First-principles data

Within PBEsol, ScTi₄N₅ (space group Immm) is found to have an electron-phonon-coupling-weighted log-average phonon energy of 36.0 meV, an intrinsic London penetration depth of 40 nm, a coherence length ξ of the defect-free superconductor of 93 nm, a superconducting gap anisotropy on the Fermi surface of 50 % and a λ⟨ω²⟩ of 1145 meV². ZrMoP (space group P4/nmm) was studied in PBEsol, where its electron-phonon-coupling-weighted log-average phonon energy equals 15.1 meV, its intrinsic London penetration depth equals 54 nm, its coherence length ξ of the defect-free superconductor equals 188 nm, its superconducting gap anisotropy on the Fermi surface equals 76 % and its λ⟨ω²⟩ equals 236 meV². Within PBEsol, ScZr₂N₃ (space group P3̄m1) is found to have an electron-phonon-coupling-weighted log-average phonon energy of 34.9 meV, an intrinsic London penetration depth of 40 nm, a coherence length ξ of the defect-free superconductor of 152 nm, a superconducting gap anisotropy on the Fermi surface of 44 % and a λ⟨ω²⟩ of 1073 meV². ScAg₅ (space group C2/m) (spin-orbit: if heavy) was studied in r2SCAN, where its electron-phonon-coupling-weighted log-average phonon energy equals 11.6 meV and its r2SCAN λ⟨ω²⟩ with spin-orbit correction where applied equals 59 meV².